First-principles data

| crystal | functional | result |
|---|---|---|
| Pbcn AlTaO4(010) on I4/mmm CaO2(001) | r²SCAN+rVV10 with HSE06 band edges | valence band offset (AlTaO4 relative to CaO2) -0.23 eV; conduction band offset (AlTaO4 relative to CaO2) -0.35 eV |
| P4/nmm PbBrF(001) on F-43m GaAs(110) | r²SCAN+rVV10 with HSE06 band edges | valence band offset (PbBrF relative to GaAs) -2.46 eV; conduction band offset (PbBrF relative to GaAs) -0.505 eV |
| Cu2CdSnS4(001) [I-42m] covered by BiOCl(001) [P4/nmm] | r²SCAN+rVV10 with HSE06 band edges | valence band offset (BiOCl relative to Cu2CdSnS4) -2.78 eV; conduction band offset (BiOCl relative to Cu2CdSnS4) -0.491 eV |
| OsAs2(010) [Pnnm] covered by LaAlO3(110) [Pm-3m] | r²SCAN+rVV10 with HSE06 band edges | valence band offset (LaAlO3 relative to OsAs2) -2.25 eV; conduction band offset (LaAlO3 relative to OsAs2) 1.36 eV |